## SrY2Si3O10 (P21/m)
DFT-r2SCAN results
C11: 168 GPa
C12: 65.9 GPa
C13: 64.8 GPa
C22: 124 GPa
C23: 54.3 GPa
C33: 221 GPa

## AgBSe2 (P-1, triclinic)
r²SCAN+rVV10 results
C24: 1.0 GPa
C25: 2.3 GPa
C26: -6.2 GPa
C34: 3.4 GPa
C35: -0.1 GPa
C36: 1.5 GPa

## MgTiV(PO4)3 (Cc)
r²SCAN+U results
C11: 199 GPa
C12: 85.9 GPa
C13: 93.0 GPa
C22: 247 GPa
C23: 112 GPa
C33: 230 GPa

## La2O2Se (P6_3/mmc, hexagonal)
DFT-r2SCAN results
C11: 153 GPa
C12: 72.1 GPa
C13: 63.4 GPa
C33: 176 GPa
C44: 53.5 GPa